crystal, symmetry, case, method, remark, result
tetragonal La3CuZn2, P4/mmm, -, r2SCAN meta-GGA, -, resistivity times mean free path along worst axis 14.3 ×10⁻¹⁶ Ω m²
orthorhombic Ca4AlGe3, Pmm2, -, r2SCAN meta-GGA, -, elastic constant (C44) 29.5 GPa; elastic constant (C55) 38.2 GPa; elastic constant (C66) 44.7 GPa
monoclinic AlGe, Cm, -, r2SCAN meta-GGA, -, mean Bader charge (Al) 1.72 e; mean Bader charge (Ge) -1.72 e
RhV2S4, C2/m, -, r2SCAN meta-GGA, -, elastic constant (C11) 180 GPa; elastic constant (C12) 60.4 GPa; elastic constant (C13) 49.7 GPa; elastic constant (C22) 159 GPa; elastic constant (C23) 54.4 GPa; elastic constant (C33) 187 GPa
1T-PtS2, P-3m1, -, GFN1-xTB (tight binding), doubtful: it relaxed to a cell whose proportions differ from the given one's by over 8%, lowest optical phonon at the zone centre (negative if imaginary) -203.7 cm⁻¹
Ir(111) on scheelite-structured CaWO4(112), -, -, r2SCAN+rVV10, this method failed a lab check: a work of adhesion's change between two substrates, work of separation 0.79 J/m²; work of adhesion (at most twice the metal's surface energy) 0.79 J/m²; contact angle 137 degrees
orthorhombic CuGaSeS, I212121, positive charge carriers (holes), r2SCAN with spin–orbit coupling, "The undoped crystal's own electrons and holes change the coefficient by 10 μV/K or more up to 10¹⁸ per cm³ at 900 K, and the second set's often at heavier doping and lower temperature too. Those values hang on the gap, and on giving electrons and holes the same relaxation time. r2SCAN usually makes a gap too narrow. HSE06 gives these bands a gap of 1.72 eV", Seebeck coefficient at 900 K (doping 1e+18 per cm³) 577 μV/K; Seebeck coefficient at 900 K (doping 1e+19 per cm³) 544 μV/K; Seebeck coefficient at 900 K (doping 1e+20 per cm³) 351 μV/K; Seebeck coefficient at 900 K (doping 1e+21 per cm³) 176 μV/K
cubic Cu2O, Pn-3m, Cd replacing Cu, HSE06 hybrid DFT, -, transition level above valence band (+1/0) 1.27 eV; transition level below conduction band (+1/0) 0.76 eV; transition level above valence band (0/-1) 1.84 eV; transition level below conduction band (0/-1) 0.19 eV
tetragonal ordered Hf0.75Zr0.25O2, I-42m, ε_biax = -1% in the (001) plane, r2SCAN meta-GGA, -, static dielectric constant 59.6
orthorhombic Sc3AsSe2, Immm, -, r2SCAN with the coupling to phonons, -, "Sommerfeld coefficient γ in r2SCAN, with any correction for spin-orbit coupling 9.65 mJ/(mol K²)"
monoclinic Ba2Co(BO3)2, C2/m, -, r2SCAN+U, -, electron density of states mass 19 m_e; effective density of conduction states at 300 K 2.1e+21 per cm³; distance to the next conduction band of its spin 0.04 eV; hole mass 17 m_e; hole density of states mass 13 m_e; effective density of valence states at 300 K 1.2e+21 per cm³
rhombohedral Hf4PdC3, R-3m, -, r2SCAN meta-GGA, -, resistivity times mean free path along worst axis 33.6 ×10⁻¹⁶ Ω m²
dolomite CaMgC2O6, R-3, -, HSE06 hybrid DFT, -, calculated smallest direct gap 7.725 eV
Si40N40O20 glass (at.%), -, "O-on-N antisite, site-averaged", HSE06 hybrid DFT, this method failed its lab check in oxides; a learned potential made the glass, transition level above valence band (+1/0) 2.98 eV; transition level below conduction band (+1/0) 1.70 eV; transition level above valence band (0/-1) 2.03 eV; transition level below conduction band (0/-1) 2.66 eV
rhombohedral Sr3MgIrO6, R-3c, absolute temperature 300 K, r2SCAN meta-GGA, -, frequency below which heat is carried (50%) 69 cm-1; frequency below which heat is carried (90%) 214 cm-1
ScZn2Ga, P4/mmm, "neutral Ga vacancy, 32-atom cell", DFT (PBEsol), -, density of states within about 0.4 eV of the Fermi level 0.557 states/eV per atom